Simulation summary

We ran r2SCAN+rVV10 on GeAsTe (space group Pnna) (at 600 K) and found that its lattice thermal conductivity is 1.1 W/m-K, its κ_L (isotopically pure) is 1.1 W/m-K, its κ_L at 100 nm grain size is 0.86 W/m-K, its phonon thermal diffusivity is 0.80 mm²/s, its C_V is 1.39 MJ/(m³ K) and its specific-heat-weighted anharmonic phonon linewidth in percent of frequency is 2.2.
When LiNdGeO₄ (space group Pbcn) (at 300 K) is calculated with r2SCAN, the lattice thermal conductivity κ_L in the a direction is 5.3 W/m-K, the b-axis lattice thermal conductivity is 4.0 W/m-K and the lattice thermal conductivity along the c axis is 4.5 W/m-K.
When Sr3PtO6 (space group R-3) (at 300 K) is calculated with r2SCAN, the lattice thermal conductivity κ_L in the a direction is 5.6 W/m-K, the b-axis lattice thermal conductivity is 5.6 W/m-K and the lattice thermal conductivity along the c axis is 4.0 W/m-K.
When Mg5TeSe4 (space group I-4m2) (at 300 K) is calculated with r2SCAN+rVV10, the lattice thermal conductivity κ_L in the a direction is 14 W/m-K, the b-axis lattice thermal conductivity is 14 W/m-K and the lattice thermal conductivity along the c axis is 7.4 W/m-K.
We ran r2SCAN+rVV10 on PdAuF₆ (space group P-1) (at 300 K) and found that its lattice thermal conductivity κ_L in the a direction is 2.4 W/m-K, its b-axis lattice thermal conductivity is 2.2 W/m-K and its lattice thermal conductivity along the c axis is 3.9 W/m-K.
When Ba2Sr2P2O (space group I4/mmm) (at 300 K) is calculated with r2SCAN+rVV10, the lattice thermal conductivity κ_L in the a direction is 2.0 W/m-K, the b-axis lattice thermal conductivity is 2.0 W/m-K and the lattice thermal conductivity along the c axis is 1.8 W/m-K.
We ran r2SCAN+rVV10 on Cs₂WS₄ (space group Pnma) (at 300 K) and found that its lattice thermal conductivity is 0.45 W/m-K, its κ_L (isotopically pure) is 0.45 W/m-K, its κ_L at 100 nm grain size is 0.39 W/m-K, its phonon thermal diffusivity is 0.39 mm²/s, its C_V is 1.15 MJ/(m³ K) and its specific-heat-weighted anharmonic phonon linewidth in percent of frequency is 5.4.
When CdSnSbP (space group Cc) (at 600 K) is calculated with r2SCAN+rVV10, the lattice thermal conductivity κ_L in the a direction is 2.7 W/m-K, the b-axis lattice thermal conductivity is 2.6 W/m-K and the lattice thermal conductivity along the c axis is 2.7 W/m-K.